DFT results

Crystal, Space group, System, Theory, Constant-volume heat capacity [MJ/(m³ K)]
MgCN2, P63/mmc, at 600 K, DFT-r2SCAN, 3.14
NiIrF₆, P-31c, at 600 K, r2SCAN+U, 3.31